First-principles data

When Ba3Mg2 in P4/mmm, No. 123 is calculated with r²SCAN, the bulk resistivity times mean free path along the axis where the product is largest is 63.2 ×10⁻¹⁶ Ω m² and the current spin polarization is -11 %.
We ran r²SCAN on V4GaC2As in P-6m2 and found that its bulk resistivity times mean free path along the axis where the product is largest is 41.9 ×10⁻¹⁶ Ω m².
We ran r²SCAN on NbRuPd2 in Pmma, No. 51 and found that its bulk resistivity times mean free path along the axis where the product is largest is 21.1 ×10⁻¹⁶ Ω m².
When Ag4Au7Zn in P-1 is calculated with r²SCAN, the bulk resistivity times mean free path along the axis where the product is largest is 13.8 ×10⁻¹⁶ Ω m².
We ran r²SCAN on ZrCo8Zn3 in P3m1, No. 156 and found that its bulk resistivity times mean free path along the axis where the product is largest is 14.2 ×10⁻¹⁶ Ω m² and its current spin polarization is 34 %.
We ran r²SCAN on ZrAuZn in P63/mmc, No. 194 and found that its bulk resistivity times mean free path along the axis where the product is largest is 24.2 ×10⁻¹⁶ Ω m².
When Ba6Mg5Ag in Cmmm, No. 65 is calculated with r²SCAN, the bulk resistivity times mean free path along the axis where the product is largest is 24.1 ×10⁻¹⁶ Ω m².
We ran r²SCAN on Ba2PdAuIn4 in Amm2, No. 38 and found that its bulk resistivity times mean free path along the axis where the product is largest is 24.9 ×10⁻¹⁶ Ω m².
We ran r²SCAN on Zr2VN2 in C2/m and found that its bulk resistivity times mean free path along the axis where the product is largest is 33.8 ×10⁻¹⁶ Ω m².
We ran r²SCAN on NbAu4Zn3 in P4/mmm, No. 123 and found that its bulk resistivity times mean free path along the axis where the product is largest is 17.7 ×10⁻¹⁶ Ω m².
When Sr3Au2In4 in C2/m, No. 12 is calculated with r²SCAN, the bulk resistivity times mean free path along the axis where the product is largest is 45.7 ×10⁻¹⁶ Ω m².
We ran r²SCAN on Na3Au2Sn4 in C2/m, No. 12 and found that its bulk resistivity times mean free path along the axis where the product is largest is 80.8 ×10⁻¹⁶ Ω m².
When MgPtAl5 in P4/mmm, No. 123 is calculated with r²SCAN, the bulk resistivity times mean free path along the axis where the product is largest is 14.0 ×10⁻¹⁶ Ω m².
We ran r²SCAN on Pd8Ge2Bi in C2/m and found that its bulk resistivity times mean free path along the axis where the product is largest is 17.5 ×10⁻¹⁶ Ω m².
We ran r²SCAN on HfTiCu2Ge4 in P4mm, No. 99 and found that its bulk resistivity times mean free path along the axis where the product is largest is 19.5 ×10⁻¹⁶ Ω m².
When Ca3Pd5In6 in Pmmn is calculated with r²SCAN, the bulk resistivity times mean free path along the axis where the product is largest is 31.0 ×10⁻¹⁶ Ω m².
When Mg6RhPt2 in P-3m1, No. 164 is calculated with r²SCAN, the bulk resistivity times mean free path along the axis where the product is largest is 14.0 ×10⁻¹⁶ Ω m².
When AuSn4SeS2 in P2/m, No. 10 is calculated with r²SCAN, the bulk resistivity times mean free path along the axis where the product is largest is 25.9 ×10⁻¹⁶ Ω m².
We ran r²SCAN on Nb4CoRu5 in C2/m, No. 12 and found that its bulk resistivity times mean free path along the axis where the product is largest is 28.3 ×10⁻¹⁶ Ω m² and its current spin polarization is 7 %.
We ran r²SCAN+rVV10 on Sc4GeBr6 in Pbam, No. 55 and found that its bulk resistivity times mean free path along the axis where the product is largest is 340 ×10⁻¹⁶ Ω m².
We ran r²SCAN on Y2Sc3Se6 in C2/m and found that its bulk resistivity times mean free path along the axis where the product is largest is 21.1 ×10⁻¹⁶ Ω m².
When Na4Pu3HfS8 in R-3m, No. 166 is calculated with r²SCAN, the bulk resistivity times mean free path along the axis where the product is largest is 528 ×10⁻¹⁶ Ω m² and the current spin polarization is 100 %.
We ran r²SCAN on YNiSn3 in I4mm and found that its bulk resistivity times mean free path along the axis where the product is largest is 44.1 ×10⁻¹⁶ Ω m².
When La4BiTe2Se in P2/m, No. 10 is calculated with r²SCAN+rVV10, the bulk resistivity times mean free path along the axis where the product is largest is 31.9 ×10⁻¹⁶ Ω m².